[r²SCAN] cubic PdNi3O in Pm-3m: interband ε2 (3 eV) = 14, interband ε2 (5 eV) = 4.8
[r²SCAN] orthorhombic In8Zn3Mg3 in Immm: interband ε2 (0.5 eV) = 155, interband ε2 (0.75 eV) = 105, interband ε2 (1 eV) = 68, interband ε2 (1.25 eV) = 42, interband ε2 (1.5 eV) = 29, interband ε2 (2 eV) = 20
[r²SCAN] orthorhombic Pt4Sc5Ge6 in Immm: interband ε2 (0.5 eV) = 33, interband ε2 (0.75 eV) = 24, interband ε2 (1 eV) = 20, interband ε2 (1.25 eV) = 18, interband ε2 (1.5 eV) = 19, interband ε2 (2 eV) = 20
[r²SCAN] CuGa2 in I4/mcm: interband ε2 (3 eV) = 11, interband ε2 (5 eV) = 4.7
[r²SCAN] Fe3Rh in P4/mmm: interband ε2 (0.5 eV) = 47, interband ε2 (0.75 eV) = 43, interband ε2 (1 eV) = 35, interband ε2 (1.25 eV) = 29, interband ε2 (1.5 eV) = 25, interband ε2 (2 eV) = 24
[r²SCAN] Ca2NiRh3Sb4 in P-4m2: interband ε2 (0.5 eV) = 58, interband ε2 (0.75 eV) = 40, interband ε2 (1 eV) = 33, interband ε2 (1.25 eV) = 22, interband ε2 (1.5 eV) = 13, interband ε2 (2 eV) = 9.1
[r²SCAN] orthorhombic Cu4Y3Si4 in Immm: interband ε2 (3 eV) = 17, interband ε2 (5 eV) = 9.7
[r²SCAN+rVV10] orthorhombic MgYbBaAs2 in Cmc21: interband ε2 (3 eV) = 8.0, interband ε2 (5 eV) = 9.8
[r²SCAN] tetragonal AlVTi2 in P4/mmm: interband ε2 (0.5 eV) = 43, interband ε2 (0.75 eV) = 34, interband ε2 (1 eV) = 29, interband ε2 (1.25 eV) = 25, interband ε2 (1.5 eV) = 24, interband ε2 (2 eV) = 26
[r²SCAN] monoclinic InNi2Er4Ge4 in C2/m: interband ε2 (0.5 eV) = 36, interband ε2 (0.75 eV) = 23, interband ε2 (1 eV) = 24, interband ε2 (1.25 eV) = 25, interband ε2 (1.5 eV) = 22, interband ε2 (2 eV) = 21
[r²SCAN] tetragonal RhCaGe in P4/nmm: interband ε2 (0.5 eV) = 15, interband ε2 (0.75 eV) = 17, interband ε2 (1 eV) = 23, interband ε2 (1.25 eV) = 20, interband ε2 (1.5 eV) = 16, interband ε2 (2 eV) = 17
[r²SCAN] ThCr2Si2-type Co2ScSi2: interband ε2 (0.5 eV) = 48, interband ε2 (0.75 eV) = 41, interband ε2 (1 eV) = 29, interband ε2 (1.25 eV) = 25, interband ε2 (1.5 eV) = 21, interband ε2 (2 eV) = 13